Computed values

## copper mercury lead telluride (Cu$_2$HgPbTe$_4$) in I$\bar{4}$2m
r2SCAN+SOC results
cell volume: 496.7 Å³
number of atoms in the cell: 16

## alpha-tungsten monoboride in I4$_1$/amd
MS2 results
cell volume: 163.7 Å³
number of formula units Z: 8

## Nb2N in P4/mmm
r²SCAN results
cell volume: 40.80 Å³
number of formula units Z: 1

## strontium copper oxide (SrCu$_2$O$_4$) in I4$_1$/a
r²SCAN results
cell volume: 335.4 Å³
number of formula units Z: 4

## Ag2CuTaTe4 in #111
vdW-DF-cx results
cell volume (8 atoms): 231.6 Å³

## Ti-Nb-W-Al compound Ti$_4$NbWAl$_6$ in C2/m
MS-PBEl results
cell volume: 385.4 Å³
number of atoms in the cell: 24

## tantalum rhenium arsenide (TaReAs) in Pnma
r²SCAN results
cell volume: 188.8 Å³
number of formula units Z: 4
volume per atom: 15.73 Å³

## Ga$_2$Si$_2$O$_7$ in P2$_1$/c
HSE06 results
cell volume (22 atoms): 242.7 Å³

## NiAs-type SnPt
MS0 results
cell volume (4 atoms): 79.01 Å³

## Ba-In-Ga compound Ba$_3$InGa in C2/m
r²SCAN results
cell volume (20 atoms): 862.2 Å³

## Co$_4$Y$_2$Si$_3$P in P4mm
PET-OMat-S (machine-learned potential) results
cell volume (Z = 1): 144.0 Å³

## WCrVMnO$_8$ in Cmm2
SevenNet-l3i5 (machine-learned potential) results
cell volume: 263.5 Å³
number of formula units Z: 2

## scandium copper germanide (ScCuGe) in P$\bar{6}$2m
r²SCAN results
cell volume: 144.9 Å³
number of formula units Z: 3

## Pd$_3$Sb$_2$Sn$_3$ in R$\bar{3}$m
HSE06 results
cell volume (hexagonal axes): 518.2 Å³
number of formula units Z: 3
volume per atom: 21.59 Å³

## Cd2TeSe in P-4m2
r²SCAN results
cell volume (4 atoms): 127.8 Å³

## silver bismuth ditelluride in R$\bar{3}$m
HSEsol results
cell volume (hexagonal axes, 12 atoms): 339.6 Å³
volume per atom: 28.30 Å³

## yttrium indate in Pm
SevenNet-0 (machine-learned potential) results
cell volume: 268.3 Å³
number of atoms in the cell: 20
volume per atom: 13.42 Å³

## strontium iron phosphide (SrFe$_2$P$_2$) in I4/mmm
r2SCAN+rVV10 results
cell volume: 174.2 Å³
number of atoms in the cell: 10
volume per atom: 17.42 Å³

## lithium tantalum nitride (LiTa$_2$N$_3$) in C2/m
r²SCAN results
cell volume: 241.0 Å³
number of atoms in the cell: 24
volume per atom: 10.04 Å³

## Pb4SSe3 in P4/mmm
HSE06 results
cell volume: 229.7 Å³
number of atoms in the cell: 8

## V$_2$TeCl$_2$ in P6$_3$/mmc
r²SCAN results
cell volume (Z = 2): 233.1 Å³

## rubidium scandium hafnium telluride (RbScHf$_2$Te$_6$) in P$\bar{3}$1m
r2SCAN+rVV10 results
cell volume: 383.8 Å³
number of formula units Z: 1

## niobium dicarbide in P6/mmm
r²SCAN results
cell volume: 27.21 Å³
number of formula units Z: 1

## β-oxygen in R$\bar{3}$m
LDA results
cell volume (hexagonal axes, 6 atoms): 84.02 Å³
volume per atom: 14.00 Å³

## bracewellite (chromium(III) oxyhydroxide)
r2SCAN+U+rVV10 results
cell volume (Z = 4): 129.3 Å³
volume per atom: 8.080 Å³

## CoAg3Zn4 in P4/mmm
r²SCAN results
cell volume: 117.2 Å³
number of formula units Z: 1

## cesium barium cobalt oxide (CsBa$_2$CoO$_4$) in Cmcm
r2SCAN+U results
cell volume: 658.2 Å³
number of atoms in the cell: 32
volume per atom: 20.57 Å³

## BeHg3S4 in I-42m
r²SCAN results
cell volume: 358.6 Å³
number of atoms in the cell: 16

## AlGaSeS in P3m1
LDA results
cell volume (4 atoms): 90.01 Å³

## Sr-Mg-Al compound Sr$_3$Mg$_2$Al$_9$ in Immm
r²SCAN results
cell volume: 639.8 Å³
number of atoms in the cell: 28
volume per atom: 22.85 Å³

## TiNb in Fd-3m
BEEF-vdW results
cell volume (Z = 8): 282.7 Å³
volume per atom: 17.67 Å³

## ZrNbGe in P4/nmm
HSE06 results
cell volume: 111.1 Å³
number of formula units Z: 2